{"compound": "Sr4FeNbO8", "space_group": "Cmmm", "method": "r2SCAN+U shifted to the HSE06 gap", "index of refraction along a at a wavelength of 589 nm": 2.07, "nb(589 nm)": 2.10, "refractive index nc at 589 nm": 2.07}
{"compound": "hexagonal Sr(10-10)/β-PbF₂(111), lattice match 2", "method": "r2SCAN+rVV10", "minimum atom–atom distance between film and substrate [angstrom]": 2.31, "interface dipole Δ [eV]": -0.396}
{"compound": "orthorhombic ReUC₂", "space_group": "Pnma", "method": "r2SCAN", "C44 [GPa]": 162, "C55 [GPa]": 162, "C66 [GPa]": 145}
{"compound": "α-Ta(110)/trigonal Te(10-10)", "method": "r2SCAN+rVV10", "remark": "this method failed a lab check: work of separation", "interface separation energy [J m⁻²]": 3.10}
{"compound": "cubic TaMgLaSrO₆", "space_group": "F-43m", "method": "r2SCAN", "n(La 5d) per atom summed over filled states": 1.1, "occupied La 5d band centre relative to the VBM [eV]": -2.61, "n(La 4f) per atom summed over filled states": 0.2, "occupied La 4f band centre relative to the VBM [eV]": -1.62, "n(Ta 5d) per atom summed over filled states": 2.4, "occupied Ta 5d band centre relative to the VBM [eV]": -3.66}
{"compound": "cubic ScPt₃(100)/cubic CoCr₂O₄(100)", "method": "r2SCAN+rVV10 with HSE06 band edges", "remark": "this method failed a lab check: a barrier's change between two metals on one substrate", "electron barrier height [eV]": 2.00, "hole barrier height [eV]": 1.85}
{"compound": "Ta2NiS6", "space_group": "C2/m", "method": "r2SCAN+rVV10", "Vzz at the Ni nucleus [×10²¹ V/m²]": -8.23, "asymmetry parameter η of the Ni EFG tensor": 0.16, "unsigned quadrupole coupling constant (QCC) of Ni [MHz]": 32.2, "position of the highest-frequency peak in the nickel NQR spectrum [MHz]": 16.2, "Vzz at the Ta nucleus [×10²¹ V/m²]": -14.2, "asymmetry parameter η of the Ta EFG tensor": 0.55}
{"compound": "orthorhombic AgK₂Sb", "space_group": "Cmcm", "system": "at 300 K", "method": "r2SCAN+rVV10", "κL [W/(m·K)]": 1.1, "isotope-pure lattice thermal conductivity (LTC) [W/(m·K)]": 1.1, "phonon thermal conductivity κph in grains of size 100 nm [W/(m·K)]": 0.83, "lattice heat diffusivity [mm²/s]": 0.89, "CV per unit volume [MJ/(m³ K)]": 1.22, "heat-capacity-weighted anharmonic linewidth-to-frequency ratio in percent": 4.5}
{"compound": "orthorhombic ZnAg₂Mg", "space_group": "Imm2", "method": "r2SCAN", "Vzz at the Mg nucleus [×10²¹ V/m²]": 0.52, "asymmetry parameter η of the Mg EFG tensor": 0.03, "unsigned quadrupole coupling constant (QCC) of Mg [MHz]": 2.50, "position of the highest-frequency peak in the magnesium NQR spectrum [MHz]": 0.751, "Vzz at the Zn nucleus [×10²¹ V/m²]": -0.32, "asymmetry parameter η of the Zn EFG tensor": 0.10}
{"compound": "tetragonal Fe₅VNb₂B₂", "space_group": "P4/mbm", "method": "r2SCAN", "magnetic polarization J [T]": 0.035, "degree of spin polarisation at the Fermi energy [%]": 2}
{"compound": "Rb3U2PuTe6", "space_group": "C2/m", "method": "r2SCAN+rVV10", "mean atomic volume [A^3/atom]": 38.8}
{"compound": "trigonal Ga₂V₃TaC₂", "space_group": "P3m1", "method": "HSE06", "enthalpy of formation [eV atom⁻¹]": -0.62}
{"compound": "monoclinic ZnPd₄Mg", "space_group": "C2/m", "method": "r2SCAN", "density of states at the Fermi level [per eV per atom]": 0.30}
{"compound": "MgGeAs2", "space_group": "I-42d", "method": "r2SCAN+rVV10", "r2SCAN phonon thermal conductivity in the a direction at 300 K from Boltzmann transport theory [W/(m·K)]": 14.24, "r2SCAN lattice thermal conductivity κL in the b direction at 300 K from the phonon Boltzmann equation [W/(m·K)]": 14.24, "lattice contribution to the c-axis thermal conductivity at 300 K from Boltzmann transport theory at the r2SCAN level [W/(m·K)]": 15.92, "cutoff MFP giving half of the total lattice thermal conductivity at 300 K by the BTE with the r2SCAN meta-GGA [nm]": 168.5, "κL (avg., isotopically pure, 300 K, r2SCAN-BTE) [W/(m·K)]": 15.12, "Γ_4ph/Γ_total of heat-carrying phonons at 300 K (r2SCAN, BTE) [%]": 9.8}
{"compound": "Ba3IrO5", "space_group": "P4bm", "method": "r2SCAN+rVV10", "remark": "the magnetic order is undecided", "maximum local magnetic moment [μB]": 1.14, "magnetic polarization J [T]": 0.22, "energy gain of the FM state over the most stable alternative spin configuration [meV per magnetic atom]": 0.0}
{"compound": "orthorhombic CsCN", "space_group": "Pmmn", "method": "HSE06", "effective mass of electrons [m_0]": 0.91}
{"compound": "CoNi5Pt2", "space_group": "I4/mmm", "method": "r2SCAN", "average atomic basin volume of cobalt from Bader analysis [Å^3]": 10.7, "average atomic basin volume of nickel from Bader analysis [Å^3]": 10.6, "average atomic basin volume of platinum from Bader analysis [Å^3]": 15.9}
{"compound": "triclinic PdY₄O₇", "space_group": "P-1", "method": "HSE06", "calculated band-gap energy [eV]": 2.98}
{"compound": "Pd4Au3Pb", "space_group": "I4/mmm", "method": "r2SCAN", "mean atomic volume [A^3/atom]": 16.9}
{"compound": "chalcopyrite InAgS₂", "space_group": "I-42d", "method": "r2SCANh", "enthalpy of formation [eV atom⁻¹]": -0.61}
{"compound": "orthorhombic CdCa", "space_group": "Pnma", "method": "HSE06", "calculated band-gap energy [eV]": 0.00}
{"compound": "orthorhombic BiSn₄Ga₂As", "space_group": "Aem2", "system": "+2.4% biaxial strain in the (001) plane", "method": "PBEsol", "density of states within about 0.4 eV of the Fermi energy [states/eV per atom]": 0.185, "E_strained − E_unstrained [meV/atom]": 6.152, "average in-plane stress (σxx + σyy)/2 (tensile > 0) [GPa]": 1.280}
{"compound": "orthorhombic Ga₃Ni₅", "space_group": "Pbam", "method": "r2SCAN", "interband contribution to ε2 at 0.5 eV": 56, "interband contribution to ε2 at 0.75 eV": 82, "interband contribution to ε2 at 1 eV": 64, "interband contribution to ε2 at 1.25 eV": 40, "interband contribution to ε2 at 1.5 eV": 27, "interband contribution to ε2 at 2 eV": 17}
{"compound": "rhombohedral Ni₂C", "space_group": "R-3m", "method": "r2SCAN", "ρ [g/cc]": 7.67, "formation energy with respect to competing phases [meV/atom]": 215, "E_coh [eV atom⁻¹]": 5.42, "DOS at EF [per eV per atom]": 0.72}